{"compound": "Pt5AuZn6", "space_group": "Cmmm", "method": "r²SCAN", "energy above hull [meV/atom]": 1, "cohesive energy [eV/atom]": 3.95, "states at Fermi level [per eV per atom]": 0.19, "unenhanced Sommerfeld coefficient [mJ/(mol K²)]": 5.4, "density [g/cm³]": 15.06, "formation energy with spin-orbit coupling [eV/atom]": -0.540}
{"compound": "La3Pd3Au2", "space_group": "#189", "method": "r²SCAN", "energy above hull [meV/atom]": 0.0, "cohesive energy [eV/atom]": 4.78, "states at Fermi level [per eV per atom]": 0.36, "unenhanced Sommerfeld coefficient [mJ/(mol K²)]": 6.80, "density [g/cm³]": 9.94, "formation energy with spin-orbit coupling [eV/atom]": -0.924}
{"compound": "Pt2SbS6", "space_group": "#12", "method": "r2SCAN+rVV10", "energy above hull [meV/atom]": 50, "cohesive energy [eV/atom]": 4.06, "states at Fermi level [per eV per atom]": 0.29, "unenhanced Sommerfeld coefficient [mJ/(mol K²)]": 6.03, "density [g/cm³]": 6.26, "formation energy with spin-orbit coupling [eV/atom]": -0.335}
{"compound": "ScHfTi2Sb2", "space_group": "#107", "method": "r²SCAN", "energy above hull [meV/atom]": 6, "cohesive energy [eV/atom]": 4.84, "states at Fermi level [per eV per atom]": 0.46, "unenhanced Sommerfeld coefficient [mJ/(mol K²)]": 6.60, "density [g/cm³]": 7.56, "formation energy with spin-orbit coupling [eV/atom]": -0.694}
{"compound": "CuAuIn", "space_group": "#74", "method": "r²SCAN", "energy above hull [meV/atom]": 123, "cohesive energy [eV/atom]": 3.30, "states at Fermi level [per eV per atom]": 0.29, "unenhanced Sommerfeld coefficient [mJ/(mol K²)]": 2.04, "density [g/cm³]": 11.96, "formation energy with spin-orbit coupling [eV/atom]": -0.074}
{"compound": "La2Mg4PdPt", "space_group": "#38", "method": "r²SCAN", "energy above hull [meV/atom]": 1, "cohesive energy [eV/atom]": 3.71, "states at Fermi level [per eV per atom]": 0.52, "unenhanced Sommerfeld coefficient [mJ/(mol K²)]": 9.84, "density [g/cm³]": 5.95, "formation energy with spin-orbit coupling [eV/atom]": -0.638}
{"compound": "Y3S2", "space_group": "R-3m", "method": "r²SCAN", "energy above hull [meV/atom]": 0.0, "cohesive energy [eV/atom]": 5.48, "states at Fermi level [per eV per atom]": 0.35, "unenhanced Sommerfeld coefficient [mJ/(mol K²)]": 4.10, "density [g/cm³]": 4.55}
{"compound": "MgZr2Al2", "space_group": "P4/mbm", "method": "r²SCAN", "energy above hull [meV/atom]": 77, "cohesive energy [eV/atom]": 4.41, "states at Fermi level [per eV per atom]": 0.26, "unenhanced Sommerfeld coefficient [mJ/(mol K²)]": 3.10, "density [g/cm³]": 4.29}